| formula | space group | theory | remark | result |
|---|---|---|---|---|
| FeTaNbO6 | Cm | HSE06 | another spin order may be lower | net magnetic moment per formula unit 4.00 μB |
| HgBe2S3 | Cmc21 | HSE06 | - | magnetic moment 0.00 μB per formula unit |
| Li2TiCl6 | P-31m | r2SCAN+rVV10 | - | magnetic moment 0.00 μB per formula unit |
| PBr7Cl10 | R3 | r2SCAN+D3 | - | magnetic moment 0.00 μB per formula unit |
| MgSb2VO6 | R3 | PBE+U | another spin order may be lower | magnetic moment per formula unit 1.0 μB |
| SmBiV2W2O12 | Pc | r2SCAN+U | 4f moments left out | net moment per formula unit 4.00 μB |
| MgMn2V4O12 | C2 | r2SCAN+U | - | total spin moment 0.00 μB/formula unit |
| MnHgCl2 | C2/m | SOGGA | - | magnetic moment per formula unit 0.00 μB |
| Mg2AuTaO6 | P21/m | r2SCAN | - | net moment per formula unit 0.00 μB |
| AlHfTaO6 | P42nm | r2SCAN | - | net magnetic moment 0.00 μB per formula unit |
| RbGdMgTe3 | Cmcm | r2SCAN+rVV10 | - | total magnetic moment per formula unit 0.00 μB |
| TcO2 | P42/mnm | r2SCAN | - | magnetic moment 0.00 μB per formula unit |
| KCo3O4 | P3121 | r2SCAN+U | - | total spin moment 2.0 μB/formula unit |
| Hg2Ta2O7 | Fd-3m | r2SCAN | - | magnetic moment per formula unit 0.00 μB |
| Cu6HfTaTe7I | R3m | r2SCAN | - | magnetic moment per formula unit 0.00 μB |
| SrLa2H4O2 | I4/mmm | r2SCAN | - | net magnetic moment 0.00 μB/formula unit |
| Ti2FePtNi4Pd4 | P1 | PBEsol | another spin order may be lower | total magnetic moment per formula unit 4.87 μB |
| Hg3Ti6N5 | P63/mmc | r2SCAN | - | magnetic moment 0.00 μB per formula unit |
| FeCoAl3 | P2/m | r2SCAN | the magnetic order is undecided | total magnetic moment 2.1 μB/formula unit |
| KMnP | P4/nmm | r2SCAN | - | total magnetic moment 0.00 μB/formula unit |
| Ti3B2 | P4/mbm | r2SCAN | - | total magnetic moment 0.00 μB/formula unit |
| AlGe2MoN5 | Imm2 | r2SCAN | - | magnetic moment 0.00 μB/formula unit |
| Sr3CoAlO6 | R-3c | PBE+U | - | net moment 0.00 μB/formula unit |
| Ba2OSe | R-3m | r2SCAN | - | total magnetic moment 0.00 μB per formula unit |
| CsCo2Cl7 | P21/m | r2SCAN+U+rVV10 | - | net moment 0.00 μB per formula unit |
| CoPt2 | I41/amd | r2SCAN | another spin order may be lower | net moment per formula unit 2.82 μB |
| Cs2Ca2BrCl5 | P4/m | r2SCAN+rVV10 | - | total magnetic moment 0.00 μB per formula unit |
| CoAgSnSb | Pmn21 | PBE | another spin order may be lower | magnetic moment 0.65 μB/formula unit |
| CsMo2OBr5 | P4/mmm | r2SCAN+U+rVV10 | - | magnetic moment per formula unit 0.00 μB |
| MnPbAl2 | I4/mmm | LDA | another spin order may be lower | magnetic moment per formula unit 3.33 μB |
| BaV2HfO6 | P4/mmm | HSE06 | another spin order may be lower | magnetic moment 4.0 μB per formula unit |
| Ba3IrMn2O9 | R3m | SCAN | another spin order may be lower | magnetic moment 1.03 μB/formula unit |